Simulation summary

## CaZn2Sb2(10-12) surface (P-3m1), Sb-terminated, with Zn beneath
r2SCAN+rVV10 results
Δz of surface Sb (positive away from the slab center): 0.17 Å

## In2VO5(100) surface (Pna21), O-terminated, with In, O, O and InV beneath
r2SCAN+U results
Δz of surface O (positive away from the slab center): 0.03 Å

## α-CsCl(321) surface (Pm-3m), terminated by a half-occupied layer of CsCl, with CsCl beneath
r2SCAN+rVV10 results
Δz of surface Cs (positive away from the slab center): 0.00 Å
Δz of surface Cl (positive away from the slab center): -0.01 Å

## tetragonal MgH2(110) surface, H-terminated, with Mg2H2 beneath
r2SCAN results
Δz of surface H (positive away from the slab center): 0.09 Å

## Ba2VO4(100) surface (I4/mmm), Ba2VO4-terminated, with Ba2VO4 beneath
r2SCAN+U results
Δz of surface Ba (positive away from the slab center): -0.17 Å
Δz of surface O (positive away from the slab center): -0.14 Å
Δz of surface V (positive away from the slab center): -0.24 Å

## Sc5TiZn6(010) surface (Cmmm), Sc2Zn2-terminated, with ScTiZn2 beneath
r2SCAN results
Δz of surface Zn (positive away from the slab center): -0.14 Å

## La4Bi2O (I4/mmm), (001) surface, ending in La over Bi
r2SCAN+rVV10 results
Δz of surface La (positive away from the slab center): 0.02 Å

## orthorhombic Mn2B(010) surface, Mn-terminated, with Mn2B2 beneath
r2SCAN results
Δz of surface Mn (positive away from the slab center): 0.05 Å

## BaHf2F11(010) surface (Ibam), terminated by a half-occupied layer of BaF, with 2 F beneath
r2SCAN results
Δz of surface Ba (positive away from the slab center): -0.39 Å
Δz of surface F (positive away from the slab center): -0.16 Å

## α-Pa(101) surface, Pa-terminated, with Pa beneath
r2SCAN results
Δz of surface Pa (positive away from the slab center): -0.10 Å

## BaCr2As2(103) surface (I4/mmm), Cr-terminated, with As beneath
r2SCAN results
Δz of surface Cr (positive away from the slab center): -0.19 Å

## Mo2N(0001) surface (P63/mmc), terminated by a half-occupied layer of N, with Mo beneath
r2SCAN results
Δz of surface N (positive away from the slab center): -0.38 Å

## NaGe3P3(110) surface (Pmc21), P-terminated, with Na beneath
r2SCAN results
Δz of surface P (positive away from the slab center): 0.13 Å

## wurtsalt ZnZrN2(11-20) surface, ZnZrN2-terminated, with ZnZrN2 beneath
r2SCAN results
Δz of surface Zn (positive away from the slab center): 0.14 Å
Δz of surface Zr (positive away from the slab center): -0.18 Å

## HgCdTe2(112) surface (P-4m2), HgCdTe2-terminated, with HgCdTe2 beneath
r2SCAN+rVV10 results
Δz of surface Te (positive away from the slab center): 0.24 Å
Δz of surface Cd (positive away from the slab center): -0.63 Å
Δz of surface Hg (positive away from the slab center): -0.62 Å

## BaMn2O3(011) surface (Immm), terminated by a half-occupied layer of Ba, with O beneath
r2SCAN+U results
Δz of surface Ba (positive away from the slab center): -0.30 Å